| Formula | Space group | Functional | Result |
|---|---|---|---|
| tetragonal cesium cadmium thallium fluoride CsCdTlF₄ | I4mm | HSE06 | lowest optical phonon at the zone centre (negative if imaginary) -50.96 cm⁻¹ |
| Y5AlSi5 | Cmcm | r²SCAN | elastic constant (C11) 153 GPa; elastic constant (C12) 53.5 GPa; elastic constant (C13) 65.5 GPa; elastic constant (C22) 195 GPa; elastic constant (C23) 30.9 GPa; elastic constant (C33) 180 GPa |